{"compound": "O6Si2Sn", "space_group": "No. 15", "method": "rigid-ion Morse (force field)", "unit cell volume (36 atoms) [Å³]": 440.1, "volume per atom [Å³]": 12.22}
{"compound": "TiMo2Ru", "space_group": "Immm", "method": "HSE12s", "unit cell volume (8 atoms) [Å³]": 118.4}
{"compound": "AuCuSi (gold copper silicide)", "space_group": "No. 216", "method": "r2SCAN+rVV10+SOC", "conventional cell volume [Å³]": 186.4, "number of formula units Z": 4, "volume per atom [Å³]": 15.53}
{"compound": "LiPrO2 (lithium praseodymium oxide)", "space_group": "No. 14", "method": "r2SCAN+rVV10", "unit cell volume [Å³]": 200.8, "number of formula units Z": 4}
{"compound": "Co2CuGe3 (cobalt copper germanide)", "space_group": "No. 12", "method": "r²SCAN", "conventional cell volume [Å³]": 647.5, "number of formula units Z": 8}
{"compound": "NiCoMoS4 (nickel cobalt molybdenum sulfide)", "space_group": "No. 91", "method": "r2SCAN+rVV10", "cell volume (28 atoms) [Å³]": 431.5}
{"compound": "SnZrICl5", "space_group": "P1", "method": "r²SCAN", "remark": "doubtful: this method may have relaxed the cell to another structure than the given one", "unit cell volume (Z = 1) [Å³]": 252.0, "volume per atom [Å³]": 31.50}
{"compound": "SiAsS", "space_group": "P-1", "method": "PET-OMat-S+D3(BJ) (machine-learned potential)", "volume of the conventional unit cell (Z = 2) [Å³]": 136.6, "volume per atom [Å³]": 22.77}
{"compound": "Ca4BiS2Cl", "space_group": "I4/mmm", "method": "HSE06", "unit-cell volume [Å³]": 427.0, "number of atoms in the cell": 16, "volume per atom [Å³]": 26.69}
{"compound": "Ag2AsO8PSr2", "space_group": "No. 38", "method": "WC", "conventional cell volume [Å³]": 403.4, "number of formula units Z": 2}
{"compound": "K-Ag-Au-Bi compound K3AgAu2Bi2", "space_group": "No. 12", "method": "r2SCAN+rVV10", "conventional cell volume (16 atoms) [Å³]": 485.6, "volume per atom [Å³]": 30.35}
{"compound": "U2Cu4Bi5", "space_group": "I4/mmm", "method": "PBEsol", "remark": "not the ground state", "unit-cell volume (Z = 2) [Å³]": 488.4}
{"compound": "K3AmO4 (potassium americium oxide)", "space_group": "No. 13", "method": "r²SCAN", "cell volume [Å³]": 281.8, "number of atoms in the cell": 16}
{"compound": "SnGeSTe", "space_group": "R3m", "method": "PBEsol", "cell volume (hexagonal axes, 12 atoms) [Å³]": 299.8}
{"compound": "Ag3P11 (silver phosphide)", "space_group": "No. 8", "method": "HSE06", "conventional cell volume [Å³]": 579.0, "number of atoms in the cell": 28}
{"compound": "Cd2SeTe", "space_group": "P3m1", "method": "PBEsol", "cell volume [Å³]": 370.2, "number of atoms in the cell": 12}
{"compound": "Ba2H5O9P3", "space_group": "No. 1", "method": "r²SCAN", "unit cell volume [Å³]": 268.5, "number of formula units Z": 1}
{"compound": "LuSi (lutetium silicide)", "space_group": "No. 63", "method": "HSE12s+SOC", "cell volume [Å³]": 161.1, "number of atoms in the cell": 8}
{"compound": "Al6As5N", "space_group": "No. 157", "method": "r²SCAN", "unit cell volume [Å³]": 241.4, "number of formula units Z": 1, "volume per atom [Å³]": 20.12}
{"compound": "CaZn2Ag2", "space_group": "I4/mmm", "method": "MS-B86bl", "cell volume V (Z = 2) [Å³]": 204.5}
{"compound": "Ag2SSiTe3Zn", "space_group": "No. 8", "method": "r²SCAN", "unit cell volume (Z = 2) [Å³]": 438.1}
{"compound": "Y-Pd-Cu-Al compound Y2PdCuAl4", "space_group": "No. 38", "method": "PBEsol", "volume of the conventional unit cell (16 atoms) [Å³]": 289.8}
{"compound": "NbNi6Si (niobium nickel silicide)", "space_group": "No. 123", "method": "r²SCAN", "cell volume V (Z = 1) [Å³]": 90.02}
{"compound": "Sc-Zr compound Sc3Zr", "space_group": "No. 187", "method": "HSE06", "cell volume V [Å³]": 98.96, "number of atoms in the cell": 4}